First-principles data

Within r²SCAN, AlGa (Pnma) is found to have a unit cell volume (8 atoms) of 142.3 Å³ and a volume per atom of 17.79 Å³.
Mg3Zn3N4 (I213) was studied in HSE, where its unit cell volume (80 atoms) equals 941.6 Å³.
KLi2BiS4 (I-42m) was studied in GGA-PBEsol, where its unit cell volume (16 atoms) equals 383.4 Å³.
Within r²SCAN, BeAg2SnTe2Se2 (C2) is found to have a unit cell volume (16 atoms) of 437.6 Å³.
Within PET-OMAD-S (machine-learned potential), Mg2Cd8S6Te3Se (Pm) is found to have a unit cell volume of 548.5 Å³, a number of atoms in the cell of 20 and a volume per atom of 27.43 Å³.
Cr3FeCo8 (Cm) was studied in MEAM (force field), where its unit cell volume (24 atoms) equals 269.1 Å³.
Within rev-vdW-DF2, Pt7Te2Se6 (P-3m1) is found to have a unit cell volume (Z = 1) of 311.2 Å³.
inverse perovskite Ba3PbO was studied in DFT-LDA, where its unit cell volume (Z = 1) equals 155.0 Å³.
Within r²SCAN, Sr2Pd3CuBi4 (P-4m2) is found to have a unit cell volume of 254.0 Å³ and a number of atoms in the cell of 10.
Within r²SCAN, Sn4Ge7C5 (Pm) is found to have a unit cell volume (16 atoms) of 298.2 Å³ and a volume per atom of 18.64 Å³.
Within GGA-PBEsol, Ga3Al2As5 (R3m) is found to have a unit cell volume (hexagonal axes) of 682.0 Å³, a number of formula units Z of 3 and a volume per atom of 22.73 Å³.
ZnZr2PdIn (Cmmm) was studied in GGA-PBE, where its unit cell volume (20 atoms) equals 391.4 Å³ and its volume per atom equals 19.57 Å³.